According to r2SCAN meta-GGA, CePu<sub>3</sub>P<sub>4</sub> (Cmmm, No. 65) has a nearest-neighbour bond length d(Pu–P) of 2.86 angstrom and a nearest-neighbour bond length d(Ce–P) of 2.90 angstrom.
According to r2SCAN meta-GGA, SrNi<sub>4</sub>In<sub>2</sub> (I4/mcm, No. 140) has a smallest nickel–nickel separation d<sub>min</sub> of 2.39 angstrom, a nearest-neighbour bond length d(Ni–In) of 2.60 angstrom and a nearest-neighbour bond length d(Sr–Ni) of 3.26 angstrom.
According to r²SCAN+rVV10, BaLaTe<sub>2</sub> (P6<sub>3</sub>/mmc, No. 194) has a nearest-neighbour bond length d(La–Te) of 3.25 angstrom and a nearest-neighbour bond length d(Ba–Te) of 3.46 angstrom.
At the r2SCAN meta-GGA level, CoPd<sub>3</sub> (P6<sub>3</sub>/mmc, No. 194) shows a smallest palladium–palladium separation d<sub>min</sub> of 2.68 angstrom and a nearest-neighbour bond length d(Co–Pd) of 2.70 angstrom.